Calculated properties

Task: estimate the r2SCAN+rVV10 result for Ca(111)/β-gallia-type Al2O3(100) (remark: this method failed its lab check).
Answer: work of separation 0.45 J m⁻², work of adhesion (limited to the metal's work of cohesion) 0.45 J m⁻² and Young contact angle θY 101 °

Q: What does HSE give for the (100) facet of Mg3NiO4 in Pm-3m, cubic (terminated by Mg2O2 over MgNiO2, from the bulk band edges)?
A: The VBM depth below vacuum is 5.65 eV.

Task: estimate the GGA-PBEsol result for HfWCS in P-6m2, hexagonal.
Answer: mean density of states in a window of roughly ±0.2 eV centred on EF 0.428 states/eV per atom, arithmetic mean of the Voigt and Reuss shear moduli 80.35 GPa, Young's modulus E in the Hill approximation 213.9 GPa, C11 325.0 GPa, C12 121.5 GPa and C13 167.8 GPa

Q: What does r2SCAN+rVV10 give for C36H30Cl4O2P2Ti in P-1, triclinic?
A: The energy above the convex hull is 142 meV atom⁻¹, the cohesive energy of the solid is 5.15 eV atom⁻¹ and the mass density is 1.49 g/cm^3.

Q: What does r²SCAN give for Ba5P in C2/m?
A: The first-neighbor distance r(Ba–P) is 3.26 angstrom and the minimum Ba–Ba interatomic distance is 3.63 angstrom.

Task: estimate the r2SCAN+rVV10 result for LaAlTe3 in C2/m, monoclinic.
Answer: K/G 2.09, vl 3.57 km/s, transverse acoustic velocity 1.93 km/s, Debye sound velocity vD 2.15 km/s, θD 200 K and theoretical minimum κL 0.40 W/(m K)

Q: What does HSE06 + spin-orbit coupling give for the junction between In0.8125Ga0.1875As0.375P0.625 and Ga0.25In0.75As, coherently strained to (001)-oriented InP?
A: The CBO (Ga0.25In0.75As − In0.8125Ga0.1875As0.375P0.625) is -0.300 eV, the VBO (In0.8125Ga0.1875As0.375P0.625 − Ga0.25In0.75As) is -0.306 eV, the calculated band gap of In0.8125Ga0.1875As0.375P0.625 is 1.05 eV and the calculated band gap of Ga0.25In0.75As is 0.448 eV.

Q: What does r2SCAN+U give for Ti3SiO8 in P-421m?
A: The bulk modulus K is 246 GPa.

Q: What does HSE give for luzonite-type InGa3As4?
A: The electronic part of the relative permittivity (εel) is 11.1, the refraction index is 3.33, the birefringence is 0.000, the normal-incidence reflectivity from ε∞ is 0.290 and the electronic polarizability is 35.1 Å³ per formula unit.

Task: estimate the r²SCAN result for EuAgP4O12 in P21/c, monoclinic.
Answer: ΔHf -2.35 eV atom⁻¹

Q: What does r2SCAN+rVV10 with HSE06 band edges give for a film of hexagonal Zr(10-10) on orthorhombic Ag2BaSnS4(010) (remark: this method failed a lab check: a barrier's change between two metals on one substrate)?
A: The n-type Schottky barrier is 0.46 eV and the p-type Schottky barrier is 0.86 eV.

Q: What does r²SCAN give for ScFeZn4 in F-43m, cubic?
A: The net spin moment is 0.00 Bohr magnetons per atom.